Calculated properties

amorphous Si55Sr24Na21 oxide | r2SCAN+rVV10 (remark: a learned potential made the glass) | vibrational entropy at 300 K 2.25 k_B per atom | ZPE 85.0 meV atom⁻¹
AlMn2Na5F12 in P2_1/c | a learned potential, harmonic, at constant volume, on a structure that the potential relaxed and DFT didn't | lattice specific heat C_v at 298 K (harmonic phonons, ML potential) 428 J/(mol K)
GaPtTm in Pnma | r2SCAN meta-GGA (remark: 4f levels left out) | distance to the convex hull 0.0 meV atom⁻¹ | density of states at the Fermi level 0.45 per eV per atom | Sommerfeld constant without mass enhancement 3.18 mJ/(mol K²) | mass density 12.81 g/cm^3 | formation energy per atom including spin-orbit coupling -1.222 eV/atom
NbCo in Pnma | r2SCAN meta-GGA | distance to the convex hull 70 meV atom⁻¹ | cohesive energy (E_coh) 5.64 eV/atom | density of states at the Fermi level 0.44 per eV per atom | Sommerfeld constant without mass enhancement 2.08 mJ/(mol K²) | mass density 8.79 g/cm^3
anti-Th3P4-type Bi3Tb4 | r2SCAN+rVV10 | distance to the convex hull 43 meV atom⁻¹ | density of states at the Fermi level 0.59 per eV per atom | Sommerfeld constant without mass enhancement 9.73 mJ/(mol K²) | mass density 10.25 g/cm^3 | total magnetic moment without the 4f contribution 2.66 μB per formula unit | formation energy per atom including spin-orbit coupling -0.942 eV/atom
IrGe2 in Fm-3m | r2SCAN, harmonic | upper-to-lower edge frequency ratio of the lowest phonon band gap (r2SCAN, 1 if no gap) 1 | vibrational zero-point energy at the r²SCAN level 26.1 meV atom⁻¹ | harmonic vibrational entropy at 298 K from r2SCAN 113.1 J/(mol K)
zinc-blende MnN in F-43m | GGA-PBEsol | linear CTE α_avg (300 K) 1.375 ×10⁻⁶ K⁻¹ | Gruneisen gamma at room temperature 0.365 | molar heat capacity at constant pressure and 300 K 37.66 J/(mol K) | 298.15 K entropy 36.86 J/(mol K)
Sn4AgCo in P4/mmm | PBEsol+DMFT | γ 8.922 mJ/(mol K²)
C2H10Li2N2O8S2 in C2/c | r2SCAN+rVV10 | Cv (T = 50 K) 49 J/(mol K) | Cv (T = 100 K) 117 J/(mol K) | Cv (T = 200 K) 211 J/(mol K) | Cv (T = 298 K) 281 J/(mol K) | Cv (T = 600 K) 426 J/(mol K) | Cv (T = 1000 K) 517 J/(mol K)
Nb3Rh3Pt2 in Pmmm | r2SCAN meta-GGA | distance to the convex hull 33 meV atom⁻¹ | cohesive energy (E_coh) 6.49 eV/atom | density of states at the Fermi level 0.57 per eV per atom | Sommerfeld constant without mass enhancement 10.80 mJ/(mol K²) | mass density 13.2 g/cm^3 | formation energy per atom including spin-orbit coupling -0.611 eV/atom
Zn11Ba in I4_1/amd | r2SCAN meta-GGA | distance to the convex hull 29 meV atom⁻¹ | cohesive energy (E_coh) 1.71 eV/atom | density of states at the Fermi level 0.18 per eV per atom | Sommerfeld constant without mass enhancement 5.0 mJ/(mol K²) | mass density 7.19 g/cm^3
Y3CaBa3Te8 in R-3m | r2SCAN+rVV10 | distance to the convex hull 50 meV atom⁻¹ | cohesive energy (E_coh) 4.64 eV/atom | density of states at the Fermi level 0.23 per eV per atom | Sommerfeld constant without mass enhancement 8.2 mJ/(mol K²) | mass density 5.23 g/cm^3 | formation energy per atom including spin-orbit coupling -1.838 eV/atom